Calculations on GeTiO3 (space group Pm-3m) with rev-vdW-DF2+U yield a lowest zone-center optical phonon frequency (negative if imaginary) of -211.5 cm-1, a strong optical absorption onset E$_{onset}$ at 10 μm⁻¹ of 2.954 eV, a R at 589 nm of 30.57 %, an index of refraction at 589 nm of 3.473, an extinction coefficient k at 589 nm of 0.012 and an index of refraction at 193 nm of 1.348.

Calculations on YNi5B2 (space group Immm) with r2SCAN meta-GGA yield an incompressibility of 196 GPa.

With r2SCAN+rVV10, we obtain for V$_{\mathrm{C}}$[0] in C$_7$H$_8$O$_2$S (space group P2$_1$/c, No. 14) (site 4e at 0.44 0.54 0.78, C-rich) a defect formation energy of 0.68 eV.

With r2SCAN meta-GGA, we obtain for TaRuSi (space group Pnma, No. 62) a 400–700 nm absorption cross section per volume of a sphere in water in the small-particle limit of 11 μm²/μm³ and a 700–1350 nm absorption cross section per volume of a sphere in water in the small-particle limit of 3.6 μm²/μm³.

With r2SCAN+U, we obtain for SnMo(PO$_4$)$_2$ (space group C2/m, No. 12) a mean Bader effective charge Q$_B$ of Sn of 1.62 e, a mean Bader effective charge Q$_B$ of Mo of 2.50 e, a mean Bader effective charge Q$_B$ of P of 3.88 e and a mean Bader effective charge Q$_B$ of O of -1.48 e.

Calculations on the (001) facet of Rh$_2$AsSb (space group P2$_1$/c, No. 14) (14.4 Å film) with r2SCAN+SOC (remark: doubtful: it includes the strain energy of another functional's geometry) yield a surface energy of 1.43 J m⁻².

With HSE06 hybrid DFT, we obtain for Sc$_2$SbTe (space group Pmmn, No. 59) a volume of 25.7 Å³/atom.

Calculations on Ca2Mg3Rh (space group R-3m) with r2SCAN meta-GGA yield an unscreened Drude ħω_p of 3.24 eV, a minimum unscreened ħω_p over polarizations of 3.08 eV, a ħω of the lowest plasmon of 10.97 eV, a plasmonic quality factor −ε$_1$/ε$_2$ at 633 nm of 0.36, an opaque-surface solar absorptance α$_{sol}$ of 36 % and a T$_{lum}$ (film thickness 10 nm) of 28 %.

Calculations on mobile electrons in BaGa$_2$GeSe$_6$ (space group P1, No. 1) with HSE06+SOC yield an absolute Seebeck coefficient S(T = 900 K) at doping level N = 1e+18 cm⁻³ of -716 uV/K, an absolute Seebeck coefficient S(T = 900 K) at doping level N = 1e+19 cm⁻³ of -517 uV/K, an absolute Seebeck coefficient S(T = 900 K) at doping level N = 1e+20 cm⁻³ of -320 uV/K and an absolute Seebeck coefficient S(T = 900 K) at doping level N = 1e+21 cm⁻³ of -126 uV/K.

Calculations on DyPtPb (space group F-43m) with MACE-MPA-0 (machine-learned potential) (remark: not the ground state) yield a modulus of rigidity (Hill average) of 26.00 GPa, an E$_{VRH}$ of 69.09 GPa, an elastic stiffness constant C$_{11}$ of 101.7 GPa, an elastic stiffness constant C$_{12}$ of 50.01 GPa, an elastic stiffness constant C$_{44}$ of 26.10 GPa and a ν$_{VRH}$ of 0.329.

With r2SCAN+rVV10 with HSE06 band edges, we obtain for the Ba$_3$V$_2$O$_8$(0001)/Cu$_2$O(111) interface a valence-band offset (Ba$_3$V$_2$O$_8$ minus Cu$_2$O) of -2.43 eV and a conduction-band offset (Ba$_3$V$_2$O$_8$ minus Cu$_2$O) of 0.960 eV.

With r2SCAN+rVV10, we obtain for MgMn$_3$Te$_4$ (space group P-4m2, No. 115) a shear elastic modulus of 12.0 GPa, a Young's modulus (Y) of 32.9 GPa, a Poisson ratio (ν) of 0.37, a volumetric mass density of 4.61 g/cm³, a modulus of hydrostatic compression of 41.3 GPa and an elastic anisotropy (universal index) of 0.78.